With r2SCAN, we obtain for Zn5Y2Si [Cmcm] a λ at the reflectance dip of 500 nm and a reflectivity at the dip of 48 %.

Calculations on Mg vacancy in Mg2CdSeS2 [Cmc21] with HSE06 yield a (−1/−2) CTL above the VBM of 1.55 eV and a (−1/−2) CTL below the CBM of 1.89 eV.

With PET-OMAD-S (machine-learned potential), we obtain for ScRbO2 [P6_3/mmc] (external pressure of 1.5 GPa) a lowest ω_opt(Γ) (< 0 if imaginary) of 70.33 cm⁻¹.

With SCAN, we obtain for In3Au3Pd2 [P-62m] a N(E) within ~0.2 eV of EF of 0.233 states/eV per atom.

Calculations on ZnPd3La2As4 [P-4m2] with r2SCAN yield a σ_abs/V for a small spherical nanoparticle in water at λ = 400–700 nm of 15 μm²/μm³ and a σ_abs/V for a small spherical nanoparticle in water at λ = 700–1350 nm of 7.6 μm²/μm³.

With r2SCAN, we obtain for FeIn(BO3)2 [R-3] a net spin moment of 0.0 Bohr magnetons per atom.

Calculations on Pt9La2Ca [R-3m] with r2SCAN yield an unsigned quadrupole coupling constant (QCC) of La of 7.53 MHz.

Calculations on ZnRhZr4 [P4/mmm] with r2SCAN yield a ħω_p (intraband, unscreened) of 3.78 eV, a minimum unscreened plasma energy over polarizations of 2.99 eV, a lowest plasmon energy of 15.61 eV, a solar energy absorption of an opaque layer of 40 %, a visible light transmittance of a 10 nm film of 17 % and a spectral width of the indefinite-permittivity range of 0.00 eV.

Calculations on SnCe2K2Se6 [C2/m] with r2SCAN+rVV10 yield a Ce–Se nearest-neighbor distance of 2.86 Å, a Sn–Se nearest-neighbor distance of 2.97 Å and a K–Se nearest-neighbor distance of 3.30 Å.

With r2SCAN, we obtain for Pd2LaSb2 [P4/nmm] a mean atomic volume of 23 Å³ per atom.

Calculations on Al11RhCa [C2/m] with r2SCAN yield a nearest-neighbour spacing d(Al–Al) of 2.59 Å, a Rh–Al nearest-neighbor distance of 2.59 Å and a Ca–Al nearest-neighbor distance of 3.26 Å.

Calculations on In2O3 [R3m] with r2SCAN yield an In–O nearest-neighbor distance of 2.03 Å.